Calculated properties

Crystal, Symmetry, Functional, Remark, Result, experiment
Bi₄SeS₅, "C2/m, No. 12", r2SCAN+rVV10, -, energy above hull 102 meV/atom; cohesive energy 3.18 eV/atom; density 6.36 g/cm³; formation energy with spin-orbit coupling -0.228 eV/atom, -
Ba₂InAsSe₅, "Cmc2₁, No. 36", r2SCAN+rVV10, -, energy above hull 36 meV/atom; cohesive energy 3.96 eV/atom; density 5.49 g/cm³, -
Cs₃LaHo₂Se₆, "C2/m, No. 12", r2SCAN+rVV10, 4f levels left out, energy above hull 9 meV/atom; density 5.64 g/cm³, -
Zr₂TeSe₃, "C2/m, No. 12", r2SCAN+rVV10, -, energy above hull 6 meV/atom; cohesive energy 5.20 eV/atom; density 5.56 g/cm³; formation energy with spin-orbit coupling -1.434 eV/atom, -
ZrFeCoGa, "F4̄3m, No. 216", r2SCAN meta-GGA, -, energy above hull 220 meV/atom; cohesive energy 4.73 eV/atom; density 8.08 g/cm³, -
Mn₂₃FeO₃₂, "P1̄, No. 2", r2SCAN+U, -, energy above hull 3 meV/atom; density 4.81 g/cm³, -
CsAlO₂ (caesium aluminate), "Fd3̄m, No. 227", r2SCAN meta-GGA, -, energy above hull 0.0 meV/atom; cohesive energy 5.26 eV/atom; density 4.75 g/cm³, -
NaS2, I-42d, r2SCAN meta-GGA, -, energy above hull 0.0 meV/atom; cohesive energy 3.04 eV/atom; density 2.13 g/cm³, density 2.08 g/cm³
CuCrSe₂ (copper chromium diselenide), "R3m, No. 160", r2SCAN meta-GGA, -, energy above hull 37 meV/atom; cohesive energy 3.69 eV/atom; density 5.95 g/cm³, -
Li₂Pd(IO₃)₆, "P3, No. 143", r2SCAN meta-GGA, -, energy above hull 0.0 meV/atom; cohesive energy 2.99 eV/atom; density 4.95 g/cm³; formation energy with spin-orbit coupling -0.534 eV/atom, -
La3Si2O8Cl, C2/c, r2SCAN meta-GGA, -, energy above hull 0.0 meV/atom; cohesive energy 6.73 eV/atom; density 5.08 g/cm³, -
RbTaH₂Cl₈, "P1̄, No. 2", r2SCAN+rVV10, -, energy above hull 27 meV/atom; cohesive energy 3.47 eV/atom; density 2.95 g/cm³; formation energy with spin-orbit coupling -1.445 eV/atom, -
Sr₂GeCl₆, "P2₁/c, No. 14", r2SCAN+rVV10, -, energy above hull 46 meV/atom; cohesive energy 3.99 eV/atom; density 3.27 g/cm³, -
Na2GeAs2, Ibam, r2SCAN+rVV10, -, energy above hull 32 meV/atom; cohesive energy 2.88 eV/atom; density 3.61 g/cm³, -
FrSc(CO₃)₂, "C2/c, No. 15", r2SCAN meta-GGA, -, energy above hull 0.0 meV/atom; density 4.33 g/cm³; formation energy with spin-orbit coupling -2.219 eV/atom, -
CsAuBr6, P-1, r2SCAN+rVV10, -, energy above hull 4 meV/atom; cohesive energy 2.34 eV/atom; density 4.98 g/cm³; formation energy with spin-orbit coupling -0.658 eV/atom, -
Ga₃AlSb₄, "P4̄3m, No. 215", r2SCAN+rVV10, -, energy above hull 2 meV/atom; cohesive energy 3.21 eV/atom; density 5.24 g/cm³; formation energy with spin-orbit coupling -0.211 eV/atom, -
FeGa₂Se₂S₂, "C2, No. 5", r2SCAN meta-GGA, -, energy above hull 18 meV/atom; cohesive energy 3.72 eV/atom; density 4.34 g/cm³, -
PdNpCl₆, "C2/m, No. 12", r2SCAN+rVV10, -, energy above hull 38 meV/atom; cohesive energy 3.75 eV/atom; density 4.31 g/cm³; formation energy with spin-orbit coupling -1.591 eV/atom, -
HgC₁₂N₆H₈Cl₂, "P1̄, No. 2", r2SCAN+rVV10, -, energy above hull 347 meV/atom; cohesive energy 4.89 eV/atom; density 2.53 g/cm³; formation energy with spin-orbit coupling 0.049 eV/atom, -
cubic zinc fluorozirconate, -, r2SCAN meta-GGA, -, energy above hull 19 meV/atom; cohesive energy 5.04 eV/atom; density 3.44 g/cm³, -
KMgAsTe₃, "P2₁/m, No. 11", r2SCAN+rVV10, -, energy above hull 43 meV/atom; cohesive energy 2.88 eV/atom; density 4.35 g/cm³; formation energy with spin-orbit coupling -0.660 eV/atom, -
DyErAg2Te4, Cmm2, r2SCAN+rVV10, 4f levels left out, energy above hull 0.0 meV/atom; density 7.61 g/cm³; formation energy with spin-orbit coupling -1.055 eV/atom, -
Ba₄CaTi₅O₁₅, "P4/mmm, No. 123", r2SCAN meta-GGA, -, energy above hull 22 meV/atom; cohesive energy 6.44 eV/atom; density 5.69 g/cm³, -
C₁₄H₁₁GdN₂O₁₁, "P1̄, No. 2", r2SCAN+rVV10, -, energy above hull 159 meV/atom; cohesive energy 5.40 eV/atom; density 2.39 g/cm³, -
Na₂NpTe₃, "C2/m, No. 12", r2SCAN+rVV10, -, energy above hull 10 meV/atom; cohesive energy 3.61 eV/atom; density 5.80 g/cm³; formation energy with spin-orbit coupling -1.158 eV/atom, -
Tl₂WI₂Cl₄, "C2/m, No. 12", r2SCAN+U+rVV10, -, energy above hull 10 meV/atom; density 5.97 g/cm³, -
DyAl₃C₃, "P6₃/mmc, No. 194", r2SCAN meta-GGA, 4f levels left out, energy above hull 0.0 meV/atom; density 5.31 g/cm³, -
Ba2GdMoO6, C2/m, r2SCAN+U, -, energy above hull 0.0 meV/atom; density 6.83 g/cm³, -
Cd2CoNpO6, P21/c, r2SCAN+U, -, energy above hull 28 meV/atom; density 8.30 g/cm³, -
Na₇O₂BrCl₂, "I4/mmm, No. 139", r2SCAN meta-GGA, -, energy above hull 11 meV/atom; cohesive energy 3.10 eV/atom; density 2.46 g/cm³, -
FeHPO4, Pnma, r2SCAN+U, -, energy above hull 57 meV/atom; density 3.46 g/cm³, -